Simulation summary

| Formula | Symmetry | Method | Remark | Result |
|---|---|---|---|---|
| Na2ScMoO4 | P2/m, no. 10 | r2SCAN+U | - | total spin moment 0.00 μB per formula unit |
| Sc3Cu2Be13 | P6/mmm, no. 191 | DFT-PBE | - | magnetic moment per formula unit 0.00 μB |
| Sc2ZrS4 | Cmmm, no. 65 | r2SCAN+rVV10 | - | total magnetic moment 0.00 μB per formula unit |
| tetragonal spinel cobalt manganite | - | r2SCAN+rVV10 | - | total magnetic moment 5.00 μB/formula unit |
| Bi2CuB2O7 | P-421m, no. 113 | HSE06+D3 | the magnetic order is undecided | magnetic moment 1.00 μB per formula unit |
| gamma-vanadium dihydride | - | DFT-PBE | - | total spin moment 0.00 μB/formula unit |
| La3Fe7B2 | R-3m, no. 166 | DFT-r2SCAN | - | magnetic moment 0.00 μB per formula unit |
| ZrO2 | P42/nmc | DFT-r2SCAN | - | net magnetic moment 0.00 μB per formula unit |
| Sc2Hf5Ta3C10 | R-3m, no. 166 | DFT-r2SCAN | - | net magnetic moment 0.00 μB per formula unit |
| CrSb2F12 | P-1, no. 2 | r2SCAN+U+rVV10 | - | total magnetic moment 4.00 μB per formula unit |
| disodium cyanamide | Fdd2, no. 43 | r2SCAN+rVV10 | - | total magnetic moment 0.00 μB per formula unit |
| ZnV2P4O14 | P-1, no. 2 | PBE0 | another spin order may be lower | magnetic moment 4.00 μB/formula unit |
| SrFe2As2 | I4/mmm | DFT-r2SCAN | - | net magnetic moment 0.00 μB/formula unit |
| Sr3Rh2 | P4/mbm, no. 127 | DFT-r2SCAN | - | magnetic moment per formula unit 0.34 μB |
| silver iodide | R3m, no. 160 | DFT-r2SCAN | - | magnetic moment 0.00 μB/formula unit |
| NdOI | P4/nmm, no. 129 | r2SCAN+D3(BJ) | doubtful: the cell isn't fully relaxed; other calculations of this phase find no net moment | total magnetic moment 3.0 μB per formula unit |